orthorhombic NbMoO₄ (space group Cmmm, No. 65); HSE; theoretical band gap: 0.73 eV
rhombohedral BaPdPtZn (space group R3m, No. 160); r²SCAN; electrons per atom (filled shells, Ba 5p): 6.0; band centre from the Fermi level (filled shells, Ba 5p): -13.58 eV; electrons per atom (filled shells, Pd 4d): 9.6; band centre from the Fermi level (filled shells, Pd 4d): -2.69 eV; electrons per atom (filled shells, Pt 5d): 9.4; band centre from the Fermi level (filled shells, Pt 5d): -2.78 eV
tetragonal In₅P₄As (space group I4̄, No. 82); PET-OMat-S (machine-learned potential); bulk modulus: 56 GPa
tetragonal MnFe₃Al₄ (space group P4/mmm, No. 123); r²SCAN; volume: 13.1 Å³/atom
tetragonal Ti₂PdPtCu₂In₂ (space group P4̄m2, No. 115); r²SCAN; mean Bader basin volume (Ti): 10.5 Å³; mean Bader basin volume (Pd): 20.1 Å³; mean Bader basin volume (Pt): 22.7 Å³; mean Bader basin volume (Cu): 14.6 Å³; mean Bader basin volume (In): 16.6 Å³
tetragonal Ni₄AuZn₅ (space group P4/mmm, No. 123); r²SCAN; theoretical band gap: 0.00 eV
tetragonal Mn₃PtN (space group P4̄m2, No. 115), neutral missing manganese atom (site 1 of 2), 40-atom supercell; N12; density of states within about 0.4 eV of the Fermi level: 0.825 states/eV per atom; spin polarisation near the Fermi level: -0.10 %; net spin moment of the cell: 4.628 μB; largest spin moment on one atom: 3.177 μB
orthorhombic LaTmO₃ (space group Pnma, No. 62), missing thulium atom; r²SCAN with HSE06 band edges (remark: further charges may be stable; 4f levels left out); transition level above valence band (+3/+2): 0.49 eV; transition level below conduction band (+3/+2): 5.95 eV; transition level above valence band (+2/+1): 0.88 eV; transition level below conduction band (+2/+1): 5.57 eV; transition level above valence band (+1/-3): 1.29 eV; transition level below conduction band (+1/-3): 5.16 eV
tetragonal ScRhIn₄Ga (space group P4/mmm, No. 123); r²SCAN; interband ε2 (3 eV): 14; interband ε2 (5 eV): 6.6
LiTa3O8 (space group C2/c); HSE; theoretical least direct gap: 5.11 eV; theoretical band gap with spin-orbit coupling: 4.98 eV; density: 8.16 g/cm³; energy above competing phases: -5 meV/atom
tetragonal BaSrAg₂S₂F₂ (space group P4mm, No. 99); HSE; theoretical band gap: 2.39 eV
(101)-oriented tetragonal Nb₂RuPtSn₂ surface (space group I4̄2d, No. 122), Pt termination above NbSn and Ru, from the bulk band edges; r²SCAN; surface ionization energy: 4.77 eV
greenockite (CdS); r²SCAN+rVV10; field gradient Vzz (Cd): 0.43 ×10²¹ V/m²; field gradient's asymmetry (Cd): 0.00; field gradient Vzz (S): -0.066 ×10²¹ V/m²; field gradient's asymmetry (S): 0.00; quadrupole coupling size (S): 0.110 MHz; highest NQR line (S): 0.055 MHz
cubic Au₂PdSn (space group F4̄3m, No. 216); r²SCAN; interband ε2 (3 eV): 12; interband ε2 (5 eV): 6.6
triclinic C₇H₆BrN₃O (space group P1̄, No. 2); r²SCAN+rVV10; field gradient Vzz (O): -11.5 ×10²¹ V/m²; field gradient's asymmetry (O): 0.93; quadrupole coupling size (O): 7.12 MHz; highest NQR line (O): 1.91 MHz; field gradient Vzz (Br): 74.6 ×10²¹ V/m²; field gradient's asymmetry (Br): 0.06
rhombohedral CaSc₂TiO₆ (space group R3, No. 146), electrons as charge carriers; r²SCAN+SOC (remark: The electrons are so heavy that they may hop rather than move in bands, which the calculation assumes); Seebeck coefficient at 900 K (doping 1e+18 per cm³): -909 μV/K; Seebeck coefficient at 900 K (doping 1e+19 per cm³): -710 μV/K; Seebeck coefficient at 900 K (doping 1e+20 per cm³): -512 μV/K; Seebeck coefficient at 900 K (doping 1e+21 per cm³): -312 μV/K